r2SCAN predicts that Ag2HgRuF8 (P2/m) has a density of states effective mass for electrons of 27 m₀, a NC (300 K) of 3.5e+21 per cm³, a gap to the next-higher conduction band in the same spin channel of 0.05 eV, an effective mass (holes) of 20 m₀, a DOS effective mass m*_DOS (holes) of 13 m₀ and a Nv at 300 K of 1.2e+21 per cm³.
r2SCAN predicts that CsC4O3N2H4I (P-1) has a density of states effective mass for electrons of 9.8 m₀, a NC (300 K) of 7.7e+20 per cm³, a CB1–CB2 separation of 0.08 eV, an effective mass (holes) of 3.3 m₀, a DOS effective mass m*_DOS (holes) of 6.7 m₀ and a Nv at 300 K of 4.4e+20 per cm³.
r2SCAN+rVV10 gives mercury(II) iodate (P21) a density of states effective mass for electrons of 2.8 m₀, a NC (300 K) of 1.2e+20 per cm³, a CB1–CB2 separation of 0.34 eV, an effective mass (holes) of 2.3 m₀, a DOS effective mass m*_DOS (holes) of 2.4 m₀ and a Nv at 300 K of 9.4e+19 per cm³.
r2SCAN+U gives Ba4MnTaO8 (Cmmm) a density of states effective mass for electrons of 2.2 m₀, a NC (300 K) of 8.4e+19 per cm³, a gap to the next-higher conduction band in the same spin channel of 1.39 eV, an effective mass (holes) of 0.76 m₀, a DOS effective mass m*_DOS (holes) of 2.1 m₀ and a Nv at 300 K of 7.8e+19 per cm³.
r2SCAN+rVV10 predicts that C10H8I3N2Sb (P-1) has a density of states effective mass for electrons of 2.1 m₀, a NC (300 K) of 7.7e+19 per cm³, a CB1–CB2 separation of 0.11 eV, an effective mass (holes) of 3.6 m₀, a DOS effective mass m*_DOS (holes) of 4.5 m₀ and a Nv at 300 K of 2.4e+20 per cm³.
r2SCAN gives KPdCmO3 (C2/m) a density of states effective mass for electrons of 2.4 m₀, a NC (300 K) of 9.5e+19 per cm³, a gap to the next-higher conduction band in the same spin channel of 0.13 eV, an effective mass (holes) of 3.3 m₀, a DOS effective mass m*_DOS (holes) of 9.7 m₀ and a Nv at 300 K of 7.6e+20 per cm³.
r2SCAN predicts that EuDy2S4 (Pnma) has a density of states effective mass for electrons of 0.76 m₀, a NC (300 K) of 1.7e+19 per cm³, a gap to the next-higher conduction band in the same spin channel of 0.25 eV, a DOS effective mass m*_DOS (holes) of 42 m₀, a Nv at 300 K of 6.8e+21 per cm³ and a valence-band separation Ev1 − Ev2 within the VBM spin channel of 0.00 eV.
r2SCAN+rVV10 gives TlRuH2F8 (C2/m) a density of states effective mass for electrons of 16 m₀, a NC (300 K) of 1.7e+21 per cm³, a gap to the next-higher conduction band in the same spin channel of 0.01 eV, an effective mass (holes) of 2.6 m₀, a DOS effective mass m*_DOS (holes) of 7.9 m₀ and a Nv at 300 K of 5.6e+20 per cm³.